Crystal  Space group  Method  Self-trapped hole level depth [eV]  Stabilisation energy of the self-trapped hole relative to the delocalised hole [eV]
SrAl2S4  Cccm  r²SCAN  1.05  0.18